| Crystal | Symmetry | Method | Result |
|---|---|---|---|
| Mn6FeCo | P4/mmm, No. 123 | r2SCAN | maximum phonon frequency 290 cm^-1; mean vibrational frequency 198 cm^-1; θ_D (from mean phonon frequency) 379 K; width of the largest phonon bandgap 0 cm^-1; zero-point vibrational energy 36.8 meV atom⁻¹; specific heat capacity at constant volume c_V (T = 298 K) 0.415 J g⁻¹ K⁻¹ |
| tetragonal SiS2 | I-42d, No. 122 | r2SCAN | average QTAIM atomic volume of Si 5.9 Å³; average QTAIM atomic volume of S 30.6 Å³ |